DFT results

Crystal  Space group  Functional  Result
BiNbF10  P-1, No. 2  r2SCAN+rVV10  electric field gradient V_zz at Bi -23.2 ×10²¹ V/m²; Bi-site field-gradient asymmetry parameter 0.84; abs(C_Q) for Bi 236 MHz; highest Bi NQR frequency 37.0 MHz; electric field gradient V_zz at Nb -13.5 ×10²¹ V/m²; Nb-site field-gradient asymmetry parameter 0.39
V2Fe2Au  P4/mbm  r2SCAN  electric field gradient V_zz at V 3.88 ×10²¹ V/m²; V-site field-gradient asymmetry parameter 0.34; abs(C_Q) for V 4.88 MHz; highest V NQR frequency 1.03 MHz; Fe-site field-gradient asymmetry parameter 1
CsMo3O8  P-3m1  r2SCAN+U  electric field gradient V_zz at Cs -3.97 ×10²¹ V/m²; Cs-site field-gradient asymmetry parameter 0.01; abs(C_Q) for Cs 0.330 MHz; highest Cs NQR frequency 0.071 MHz
Pb3TeSe2  C2/c, No. 15  r2SCAN+rVV10  electric field gradient V_zz at Te -3.28 ×10²¹ V/m²; Te-site field-gradient asymmetry parameter 0.35
Zr4TaRu5  P4/mmm, No. 123  r2SCAN  electric field gradient V_zz at Ta -1.02 ×10²¹ V/m²; Ta-site field-gradient asymmetry parameter 0.00; abs(C_Q) for Ta 77.9 MHz; highest Ta NQR frequency 16.7 MHz
KRuAsO6  P312, No. 149  r2SCAN  electric field gradient V_zz at K -0.35 ×10²¹ V/m²; K-site field-gradient asymmetry parameter 0.00; abs(C_Q) for K 0.514 MHz; highest K NQR frequency 0.257 MHz; electric field gradient V_zz at Ru -39.0 ×10²¹ V/m²; Ru-site field-gradient asymmetry parameter 0.00
NaTlMnBr4  P21/m  r2SCAN+U+rVV10  electric field gradient V_zz at Mn 1.56 ×10²¹ V/m²; Mn-site field-gradient asymmetry parameter 0.71; abs(C_Q) for Mn 12.5 MHz; highest Mn NQR frequency 3.47 MHz
Ag2MnP2S6  C2/c, No. 15  r2SCAN+rVV10  electric field gradient V_zz at Ag 13.2 ×10²¹ V/m²; Ag-site field-gradient asymmetry parameter 0.03; electric field gradient V_zz at Mn 1.84 ×10²¹ V/m²; Mn-site field-gradient asymmetry parameter 1; abs(C_Q) for Mn 14.7 MHz; highest Mn NQR frequency 3.88 MHz
Nb2Sb2S7  Imm2, No. 44  r2SCAN+rVV10  electric field gradient V_zz at Sb -21.2 ×10²¹ V/m²; Sb-site field-gradient asymmetry parameter 0.36; abs(C_Q) for Sb 278 MHz; highest Sb NQR frequency 81.5 MHz
Sc2FeIn8  P4/mmm, No. 123  r2SCAN  electric field gradient V_zz at Sc -0.18 ×10²¹ V/m²; Sc-site field-gradient asymmetry parameter 0.00; abs(C_Q) for Sc 0.949 MHz; highest Sc NQR frequency 0.203 MHz; electric field gradient V_zz at Fe 1.34 ×10²¹ V/m²; Fe-site field-gradient asymmetry parameter 0.00
BaMgTl  P4/nmm, No. 129  r2SCAN  electric field gradient V_zz at Ba 3.44 ×10²¹ V/m²; Ba-site field-gradient asymmetry parameter 0.00; abs(C_Q) for Ba 19.7 MHz; highest Ba NQR frequency 9.83 MHz; electric field gradient V_zz at Mg 0.15 ×10²¹ V/m²; Mg-site field-gradient asymmetry parameter 0.00
TiNb3Ir4  P4/mmm  r2SCAN  electric field gradient V_zz at Ti 0.67 ×10²¹ V/m²; Ti-site field-gradient asymmetry parameter 0.00; abs(C_Q) for Ti 4.02 MHz; highest Ti NQR frequency 0.862 MHz
Ca2MnAs2  Cmc21  r2SCAN  electric field gradient V_zz at Mn 2.19 ×10²¹ V/m²; Mn-site field-gradient asymmetry parameter 0.97; abs(C_Q) for Mn 17.5 MHz; highest Mn NQR frequency 4.64 MHz
Cr7Mn  R-3m  r2SCAN  electric field gradient V_zz at Mn 0.20 ×10²¹ V/m²; Mn-site field-gradient asymmetry parameter 0.00; abs(C_Q) for Mn 1.61 MHz; highest Mn NQR frequency 0.482 MHz
tetragonal Ruddlesden–Popper Ca3Mn2O7  -  r2SCAN+U  electric field gradient V_zz at Mn -1.36 ×10²¹ V/m²; Mn-site field-gradient asymmetry parameter 0.01; abs(C_Q) for Mn 10.9 MHz; highest Mn NQR frequency 3.26 MHz
C8H4Br3N  P21/c  r2SCAN+rVV10  electric field gradient V_zz at N -6.78 ×10²¹ V/m²; N-site field-gradient asymmetry parameter 0.17; abs(C_Q) for N 3.35 MHz; highest N NQR frequency 2.65 MHz
Y4Rh3Zn  P4/mmm, No. 123  r2SCAN  electric field gradient V_zz at Y 1.69 ×10²¹ V/m²; Y-site field-gradient asymmetry parameter 0.50; electric field gradient V_zz at Zn 0.35 ×10²¹ V/m²; Zn-site field-gradient asymmetry parameter 0.00; abs(C_Q) for Zn 1.02 MHz; highest Zn NQR frequency 0.307 MHz
Ba2GeSb2  C2/m, No. 12  r2SCAN+rVV10  electric field gradient V_zz at Ge -7.41 ×10²¹ V/m²; Ge-site field-gradient asymmetry parameter 0.01; abs(C_Q) for Ge 35.1 MHz; highest Ge NQR frequency 5.85 MHz
Ba2B12H12  Fm-3, No. 202  r2SCAN  electric field gradient V_zz at Ba 0.00 ×10²¹ V/m²; electric field gradient V_zz at B -0.57 ×10²¹ V/m²; B-site field-gradient asymmetry parameter 0.10; abs(C_Q) for B 0.560 MHz; highest B NQR frequency 0.281 MHz; electric field gradient V_zz at H 1.85 ×10²¹ V/m²
LaPdAs  P-6m2, No. 187  r2SCAN  electric field gradient V_zz at La -2.62 ×10²¹ V/m²; La-site field-gradient asymmetry parameter 0.00; abs(C_Q) for La 13.0 MHz; highest La NQR frequency 2.79 MHz; electric field gradient V_zz at As -9.60 ×10²¹ V/m²; As-site field-gradient asymmetry parameter 0.00
Rb2Ca2NpO6  C2/m, No. 12  r2SCAN+U  electric field gradient V_zz at Rb -9.27 ×10²¹ V/m²; Rb-site field-gradient asymmetry parameter 0.26; abs(C_Q) for Rb 29.9 MHz; highest Rb NQR frequency 15.1 MHz; electric field gradient V_zz at Ca 3.38 ×10²¹ V/m²; Ca-site field-gradient asymmetry parameter 0.07
Ca3Fe2O5Cl2  I4/mmm, No. 139  r2SCAN+U+rVV10  electric field gradient V_zz at Fe 6.80 ×10²¹ V/m²; Fe-site field-gradient asymmetry parameter 0.00; electric field gradient V_zz at Cl 0.85 ×10²¹ V/m²; Cl-site field-gradient asymmetry parameter 0.00; abs(C_Q) for Cl 1.68 MHz; highest Cl NQR frequency 0.838 MHz
YPdAsO  P4/nmm  r2SCAN  electric field gradient V_zz at O 0.32 ×10²¹ V/m²; O-site field-gradient asymmetry parameter 0.00; abs(C_Q) for O 0.198 MHz; highest O NQR frequency 0.059 MHz
SrPdPt2Ga2  P-3m1, No. 164  r2SCAN  electric field gradient V_zz at Ga 8.74 ×10²¹ V/m²; Ga-site field-gradient asymmetry parameter 0.00; abs(C_Q) for Ga 36.1 MHz; highest Ga NQR frequency 18.1 MHz
C22H22Cl2CuN2O8S2  P-1  r2SCAN+rVV10  electric field gradient V_zz at Cl 1.12 ×10²¹ V/m²; Cl-site field-gradient asymmetry parameter 0.35; abs(C_Q) for Cl 2.22 MHz; highest Cl NQR frequency 1.13 MHz
SrMg3Pd2  P6/mmm  r2SCAN  electric field gradient V_zz at Sr 6.79 ×10²¹ V/m²; Sr-site field-gradient asymmetry parameter 0.00; abs(C_Q) for Sr 50.1 MHz; highest Sr NQR frequency 8.35 MHz; electric field gradient V_zz at Mg 2.12 ×10²¹ V/m²; Mg-site field-gradient asymmetry parameter 0.01
La4NiGe3  Pmm2, No. 25  r2SCAN  electric field gradient V_zz at Ni -4.13 ×10²¹ V/m²; Ni-site field-gradient asymmetry parameter 0.98; abs(C_Q) for Ni 16.2 MHz; highest Ni NQR frequency 9.29 MHz
La2Ru2Zn  C2/c, No. 15  r2SCAN  electric field gradient V_zz at La 18.6 ×10²¹ V/m²; La-site field-gradient asymmetry parameter 0.07; abs(C_Q) for La 92.5 MHz; highest La NQR frequency 19.8 MHz; electric field gradient V_zz at Ru -12.9 ×10²¹ V/m²; Ru-site field-gradient asymmetry parameter 0.87
PbMgTeO6  P-31c, No. 163  r2SCAN  electric field gradient V_zz at Pb -0.69 ×10²¹ V/m²; Pb-site field-gradient asymmetry parameter 0.00; electric field gradient V_zz at Mg 0.66 ×10²¹ V/m²; Mg-site field-gradient asymmetry parameter 0.00; abs(C_Q) for Mg 3.20 MHz; highest Mg NQR frequency 0.959 MHz
Sc2Si  Pnma, No. 62  r2SCAN  electric field gradient V_zz at Si 1.64 ×10²¹ V/m²; Si-site field-gradient asymmetry parameter 0.74
AuCl  P42/ncm  r2SCAN+rVV10  electric field gradient V_zz at Cl -19.0 ×10²¹ V/m²; Cl-site field-gradient asymmetry parameter 0.40; abs(C_Q) for Cl 37.5 MHz; highest Cl NQR frequency 19.2 MHz
SrPtWO6  P312  r2SCAN  electric field gradient V_zz at O 9.38 ×10²¹ V/m²; O-site field-gradient asymmetry parameter 0.24; abs(C_Q) for O 5.81 MHz; highest O NQR frequency 1.72 MHz